DFT results

Compound	Symmetry	Functional	Result
dipotassium disulfide	P-62m, #189	PW91	volume of the unit cell 371.5 Å³; number of atoms in the cell 12
B20 RuGe	-	SevenNet-0 (machine-learned potential)	volume of the unit cell 117.6 Å³; number of atoms in the cell 8; volume per atom 14.70 Å³
PbSnO2	P4mm	rev-vdW-DF2	volume of the unit cell (4 atoms) 75.88 Å³; volume per atom 18.97 Å³
rubidium aluminium molybdate	P-3m1, #164	r2SCAN	volume of the unit cell 200.5 Å³; number of atoms in the cell 12
MgCdTe2	I-42d, #122	r2SCAN+rVV10	volume of the unit cell 543.5 Å³; number of formula units Z 4
LaPb3	Pm-3m, #221	PBE	volume of the unit cell (4 atoms) 122.7 Å³
LaAgO2	P63/mmc, #194	r2SCAN	volume of the unit cell 155.5 Å³; number of formula units Z 2; volume per atom 19.44 Å³
WSSe	P-3m1, #164	rev-vdW-DF2	volume of the unit cell (Z = 2) 115.7 Å³